DFT results

[r2SCAN with HSE06 band edges] Ag2HgGeS4 [I-42m], sulfur vacancy, in the growth limit that most favours this defect: E_f(q = +2, EF = E_VBM) = 0.14 eV, E_f(q = +1, EF = E_VBM) = 1.13 eV, E_f(q = 0, EF = E_VBM) = 1.32 eV